First-principles data

According to DFT-r2SCAN, Mg2Sc2Ti5V6N15 [C2/m] has a magnetic moment of 0.00 μB/formula unit.